formula; space group; case; theory; remark; result
Si54O; R-3m; no spin; r2SCAN; -; "crystallographic density Dx 2.31 g/cm^3; energy of cohesion 4.68 eV per atom"
ordered Sc1.5In0.5N; P63/mmc; (0001) facet; r2SCAN; -; specific surface energy 1.7 J/m2
Cu3GeSr2; R-3m; on the lattice of Sr2Pd3Ge; r2SCAN; -; density of electronic states g(E) within roughly 0.2 eV on either side of the Fermi level 0.400 states/eV per atom
F8Lu2Pb; C2/m; -; r2SCAN; -; "convex hull distance ΔE_hull 12 meV atom⁻¹; energy of cohesion 5.58 eV per atom; crystallographic density Dx 8.27 g/cm^3; SOC-corrected formation energy -3.855 eV per atom"
Mg3In4Al; I4/mmm; -; r2SCAN; -; "Drude plasma energy ħΩ_p 8.31 eV; RMS Fermi velocity 12.7 ×10⁵ m/s; product of resistivity and mean free path 9.54 ×10⁻¹⁶ Ω m²; minimum plasma energy ħω_p 7.23 eV; largest principal plasma frequency 8.81 eV; ρλ product along the best axis 8.64 ×10⁻¹⁶ Ω m²"
LaBi3Se6; P21/m; Bi on Se's site, site 2e at 0.57 0.25 0.4, in the growth that favours it most; r2SCAN+rVV10 with HSE06 band edges; further charges may be stable; "defect formation energy at the valence band maximum (q = +1) 1.23 eV; defect formation energy at the valence band maximum (q = 0) 1.25 eV; defect formation energy at the valence band maximum (q = -1) 1.66 eV"
Co2NiV; R-3m; (01-12) facet, terminated by 2 Co, with VNi beneath; r2SCAN; -; E_vac − EF 4.8 eV
B3AsO6; C2; -; r2SCAN; -; "mean on-site interatomic force constant (IFC) for B 606 N/m; mean on-site interatomic force constant (IFC) for As 348 N/m; mean on-site interatomic force constant (IFC) for O 421 N/m"
CaLa2Te4; P2/m; -; r2SCAN+rVV10; -; V/N 38 Å³ per atom
AsRh6Zn5; Immm; -; r2SCAN; -; Fermi-level density of states 0.29 per eV per atom
Cs3InCl4; Cmcm; -; r2SCAN+rVV10; -; "average Bader volume of Cs 35.4 Å³; average Bader volume of In 32.0 Å³; average Bader volume of Cl 32.7 Å³"
Bi3O7Ta; C2221; (110) facet, terminated by a half layer of O, with Bi, Bi, a half layer of O and O beneath, from the bulk band edges; HSE06; -; surface electron affinity 2.2 eV
Sr2Sn; Pnma; (101) surface, ending in Sn over Sr, from the bulk band edges; HSE06; -; valence band maximum below the vacuum level 3.1 eV
I-42d CdSiAs2(101) on I-42d AgInS2(101), fit 2; -; -; r2SCAN+rVV10 with HSE06 band edges; this method missed its lab check; "VBO (CdSiAs2 − AgInS2) 0.37 eV; CBO (CdSiAs2 − AgInS2) 0.37 eV"
SbTi8; I4/mmm; -; r2SCAN; -; "Ti 3d PDOS at EF (states/eV/Ti atom) 1.08; Sb 5s PDOS at EF (states/eV/Sb atom) 0.049; Sb 5p PDOS at EF (states/eV/Sb atom) 0.25"
SiB5C; Cm; -; r2SCANh; -; V/N 8 Å³ per atom